- barium tetragermanate-type BaO9Si4 (P321, no. 150), temperature: 300, mass of: Ba, mass: 87.6: Boltzmann equation in r2SCAN, with Ba's mass set to 87.6 average frequency-normalised phonon broadening at 300 K from Boltzmann transport in r2SCAN with a modified mass for one element 0.81 %, relative coherence contribution to the lattice thermal conductivity at 300 K (BTE, r2SCAN, one element's mass changed) 10.53 %, four-phonon contribution to the total scattering rate of heat-carrying phonons at 300 K with one element's mass modified (BTE, r2SCAN) 5.2 %, Λ_50 at 300 K (phonon BTE, r2SCAN, mass of one element changed) 32.1 nm
- a-Bi0.58Ti0.19Te0.23O1.71: r2SCAN+rVV10 (remark: a learned potential made the glass) mass per unit volume 7.178 g cm⁻³, modulus of elasticity in tension 51.773 GPa, average cation coordination number 5.137, mean nearest-neighbour bond distance 2.189 angstrom, E_form -1.697 eV/atom